amorphous Co71Ta20Zr9
functional: r2SCAN
remark: a learned potential made the glass
harmonic vibrational heat capacity per unit mass at 500 K: 0.282 J/g·K
harmonic vibrational heat capacity per unit mass at 600 K: 0.284 J/g·K

amorphous Ta38Ni26B22W14
functional: r2SCAN
remark: a learned potential made the glass
harmonic vibrational heat capacity per unit mass at 100 K: 0.119 J/g·K
harmonic vibrational heat capacity per unit mass at 150 K: 0.152 J/g·K
harmonic vibrational heat capacity per unit mass at 200 K: 0.172 J/g·K
harmonic vibrational heat capacity per unit mass at 250 K: 0.184 J/g·K
harmonic vibrational heat capacity per unit mass at 300 K: 0.193 J/g·K
harmonic vibrational heat capacity per unit mass at 400 K: 0.204 J/g·K

amorphous Ge49Si8Te29Se14
functional: r2SCAN+rVV10
remark: a learned potential made the glass
harmonic vibrational heat capacity per unit mass at 500 K: 0.284 J/g·K
harmonic vibrational heat capacity per unit mass at 600 K: 0.286 J/g·K

amorphous Se48Te38Ge14
functional: r2SCAN+rVV10
remark: a learned potential made the glass
harmonic vibrational heat capacity per unit mass at 500 K: 0.254 J/g·K
harmonic vibrational heat capacity per unit mass at 600 K: 0.256 J/g·K

amorphous Ta2O5-TiO2 (molar ratio 33.3:66.7)
functional: r2SCAN+rVV10
remark: a learned potential made the glass
harmonic vibrational heat capacity per unit mass at 100 K: 0.156 J/g·K
harmonic vibrational heat capacity per unit mass at 150 K: 0.239 J/g·K
harmonic vibrational heat capacity per unit mass at 200 K: 0.305 J/g·K
harmonic vibrational heat capacity per unit mass at 250 K: 0.356 J/g·K
harmonic vibrational heat capacity per unit mass at 300 K: 0.394 J/g·K
harmonic vibrational heat capacity per unit mass at 400 K: 0.443 J/g·K

amorphous Ge50Se36Si14
functional: r2SCAN+rVV10
remark: a learned potential made the glass
harmonic vibrational heat capacity per unit mass at 100 K: 0.224 J/g·K
harmonic vibrational heat capacity per unit mass at 150 K: 0.278 J/g·K
harmonic vibrational heat capacity per unit mass at 200 K: 0.308 J/g·K
harmonic vibrational heat capacity per unit mass at 250 K: 0.325 J/g·K
harmonic vibrational heat capacity per unit mass at 300 K: 0.335 J/g·K
harmonic vibrational heat capacity per unit mass at 400 K: 0.347 J/g·K

amorphous As20Sb40Te40
functional: r2SCAN+rVV10
remark: a learned potential made the glass
harmonic vibrational heat capacity per unit mass at 500 K: 0.215 J/g·K
harmonic vibrational heat capacity per unit mass at 600 K: 0.216 J/g·K

amorphous Si0.8B0.2O0.39N1.01
functional: r2SCAN+rVV10
remark: a learned potential made the glass
harmonic vibrational heat capacity per unit mass at 500 K: 1.00 J/g·K
harmonic vibrational heat capacity per unit mass at 600 K: 1.08 J/g·K

amorphous ZrO2-TiO2-Bi2O3 (molar ratio 55.6:33.3:11.1)
functional: r2SCAN+rVV10
remark: a learned potential made the glass
harmonic vibrational heat capacity per unit mass at 100 K: 0.171 J/g·K
harmonic vibrational heat capacity per unit mass at 150 K: 0.261 J/g·K
harmonic vibrational heat capacity per unit mass at 200 K: 0.332 J/g·K
harmonic vibrational heat capacity per unit mass at 250 K: 0.383 J/g·K
harmonic vibrational heat capacity per unit mass at 300 K: 0.420 J/g·K
harmonic vibrational heat capacity per unit mass at 400 K: 0.467 J/g·K

amorphous Si0.51Sr0.3Zr0.19O1.26N0.29
functional: r2SCAN+rVV10
remark: a learned potential made the glass
harmonic vibrational heat capacity per unit mass at 100 K: 0.220 J/g·K
harmonic vibrational heat capacity per unit mass at 150 K: 0.325 J/g·K
harmonic vibrational heat capacity per unit mass at 200 K: 0.408 J/g·K
harmonic vibrational heat capacity per unit mass at 250 K: 0.474 J/g·K
harmonic vibrational heat capacity per unit mass at 300 K: 0.527 J/g·K
harmonic vibrational heat capacity per unit mass at 400 K: 0.602 J/g·K

amorphous Si71Al29 oxide
functional: r2SCAN+rVV10
remark: a learned potential made the glass
harmonic vibrational heat capacity per unit mass at 500 K: 0.981 J/g·K
harmonic vibrational heat capacity per unit mass at 600 K: 1.04 J/g·K

amorphous Y2O3-ZrO2-HfO2 (molar ratio 25.8:47.8:26.4)
functional: r2SCAN+rVV10
remark: a learned potential made the glass
harmonic vibrational heat capacity per unit mass at 500 K: 0.459 J/g·K
harmonic vibrational heat capacity per unit mass at 600 K: 0.473 J/g·K

amorphous B0.05C0.8H0.15 (1.950 g/cc)
functional: r2SCAN+rVV10
remark: a learned potential made the glass
harmonic vibrational heat capacity per unit mass at 500 K: 1.41 J/g·K
harmonic vibrational heat capacity per unit mass at 600 K: 1.60 J/g·K

amorphous Se63Ge20Si12As5
functional: r2SCAN+rVV10
remark: a learned potential made the glass
harmonic vibrational heat capacity per unit mass at 100 K: 0.221 J/g·K
harmonic vibrational heat capacity per unit mass at 150 K: 0.270 J/g·K
harmonic vibrational heat capacity per unit mass at 200 K: 0.297 J/g·K
harmonic vibrational heat capacity per unit mass at 250 K: 0.313 J/g·K
harmonic vibrational heat capacity per unit mass at 300 K: 0.323 J/g·K
harmonic vibrational heat capacity per unit mass at 400 K: 0.334 J/g·K

amorphous Cu61Si39
functional: r2SCAN
remark: a learned potential made the glass; some cells are partly ordered
harmonic vibrational heat capacity per unit mass at 100 K: 0.279 J/g·K
harmonic vibrational heat capacity per unit mass at 150 K: 0.366 J/g·K
harmonic vibrational heat capacity per unit mass at 200 K: 0.413 J/g·K
harmonic vibrational heat capacity per unit mass at 250 K: 0.440 J/g·K
harmonic vibrational heat capacity per unit mass at 300 K: 0.457 J/g·K
harmonic vibrational heat capacity per unit mass at 400 K: 0.475 J/g·K

amorphous SiO2-B2O3-Al2O3 (molar ratio 78.8:15.8:5.5)
functional: r2SCAN+rVV10
remark: a learned potential made the glass
harmonic vibrational heat capacity per unit mass at 500 K: 1.02 J/g·K
harmonic vibrational heat capacity per unit mass at 600 K: 1.10 J/g·K

amorphous Cu44Zr29Ni16B11
functional: r2SCAN
remark: a learned potential made the glass
harmonic vibrational heat capacity per unit mass at 500 K: 0.371 J/g·K
harmonic vibrational heat capacity per unit mass at 600 K: 0.375 J/g·K

amorphous ZnO-SiO2-SnO2 (molar ratio 57:22:21)
functional: r2SCAN+rVV10
remark: a learned potential made the glass
harmonic vibrational heat capacity per unit mass at 500 K: 0.580 J/g·K
harmonic vibrational heat capacity per unit mass at 600 K: 0.602 J/g·K

amorphous HfO2-Ta2O5-Al2O3-ZrO2 (molar ratio 79.8:6.7:5.6:7.9)
functional: r2SCAN+rVV10
remark: a learned potential made the glass
harmonic vibrational heat capacity per unit mass at 500 K: 0.351 J/g·K
harmonic vibrational heat capacity per unit mass at 600 K: 0.363 J/g·K

amorphous Si15Se85
functional: r2SCAN+rVV10
remark: a learned potential made the glass
harmonic vibrational heat capacity per unit mass at 100 K: 0.228 J/g·K
harmonic vibrational heat capacity per unit mass at 150 K: 0.272 J/g·K
harmonic vibrational heat capacity per unit mass at 200 K: 0.298 J/g·K
harmonic vibrational heat capacity per unit mass at 250 K: 0.313 J/g·K
harmonic vibrational heat capacity per unit mass at 300 K: 0.323 J/g·K
harmonic vibrational heat capacity per unit mass at 400 K: 0.334 J/g·K

amorphous HfO2-Nb2O5-TiO2 (molar ratio 64.4:13:22.6)
functional: r2SCAN+rVV10
remark: a learned potential made the glass
harmonic vibrational heat capacity per unit mass at 100 K: 0.140 J/g·K
harmonic vibrational heat capacity per unit mass at 150 K: 0.213 J/g·K
harmonic vibrational heat capacity per unit mass at 200 K: 0.271 J/g·K
harmonic vibrational heat capacity per unit mass at 250 K: 0.315 J/g·K
harmonic vibrational heat capacity per unit mass at 300 K: 0.347 J/g·K
harmonic vibrational heat capacity per unit mass at 400 K: 0.389 J/g·K

amorphous Y0.55Hf0.45O1.11N0.41
functional: r2SCAN+rVV10
remark: a learned potential made the glass
harmonic vibrational heat capacity per unit mass at 500 K: 0.374 J/g·K
harmonic vibrational heat capacity per unit mass at 600 K: 0.384 J/g·K

amorphous SiO2-ZrO2 (molar ratio 61:39)
functional: r2SCAN+rVV10
remark: a learned potential made the glass
harmonic vibrational heat capacity per unit mass at 100 K: 0.222 J/g·K
harmonic vibrational heat capacity per unit mass at 150 K: 0.342 J/g·K
harmonic vibrational heat capacity per unit mass at 200 K: 0.438 J/g·K
harmonic vibrational heat capacity per unit mass at 250 K: 0.516 J/g·K
harmonic vibrational heat capacity per unit mass at 300 K: 0.578 J/g·K
harmonic vibrational heat capacity per unit mass at 400 K: 0.669 J/g·K

amorphous HfO2-Ta2O5-SiO2 (molar ratio 43.1:19.8:37.1)
functional: r2SCAN+rVV10
remark: a learned potential made the glass
harmonic vibrational heat capacity per unit mass at 100 K: 0.139 J/g·K
harmonic vibrational heat capacity per unit mass at 150 K: 0.205 J/g·K
harmonic vibrational heat capacity per unit mass at 200 K: 0.257 J/g·K
harmonic vibrational heat capacity per unit mass at 250 K: 0.298 J/g·K
harmonic vibrational heat capacity per unit mass at 300 K: 0.330 J/g·K
harmonic vibrational heat capacity per unit mass at 400 K: 0.375 J/g·K